With DFT (r2SCAN), we obtain for dysprosium cobalt silicide (DyCoSi) (space group Pnma) a volume of the unit cell (12 atoms) of 198.1 Å³.
With DFT (r2SCAN), we obtain for In4N3As (space group P3m1) a volume of the unit cell of 146.0 Å³ and a number of formula units Z of 1.
With DFT (r2SCAN), we obtain for the Y-Sc-Rh-Zn compound YSc2Rh4Zn (space group R-3m) a unit cell volume (hexagonal axes, Z = 3) of 395.5 Å³.
Calculations on scandium gallium oxide (ScGaO3) (space group R-3) with MACE-MPA-0+D3(BJ) (machine-learned potential) yield a unit cell volume (hexagonal axes, Z = 6) of 324.4 Å³.
With DFT (r2SCAN), we obtain for sodium thallium oxide (NaTlO2) (space group R-3m) a conventional cell volume (hexagonal axes, 12 atoms) of 161.2 Å³.
Calculations on indium aluminum arsenide (In3AlAs4) (space group Cm) with DFT-PBE yield a volume of the unit cell of 448.7 Å³, a number of formula units Z of 2 and a volume per atom of 28.05 Å³.
Calculations on strontium tin oxide (SrSn2O5) (space group Cmcm) with hybrid DFT (HSE06) yield a volume of the unit cell (32 atoms) of 439.0 Å³.
With r2SCAN+D4, we obtain for ScSe2S (space group Cmcm) a unit-cell volume of 321.9 Å³ and a number of atoms in the cell of 16.
Calculations on Mn2VAl (space group P4/mmm) with DFT (r2SCAN) yield a volume of the conventional unit cell (4 atoms) of 55.68 Å³.
Calculations on manganese rhenium cadmium germanide (Mn3Re3Cd2Ge4) (space group Cmmm) with hybrid DFT (HSE06) yield a unit cell volume (Z = 2) of 431.1 Å³.
Calculations on gallium aluminum indium oxide (Ga6AlInO12) (space group P1) with DFT-PBEsol yield a volume of the unit cell of 215.9 Å³ and a number of formula units Z of 1.
With DFT-PBEsol, we obtain for Cu2TlBSe4 (space group I-4) a cell volume (Z = 2) of 330.4 Å³ and a volume per atom of 20.65 Å³.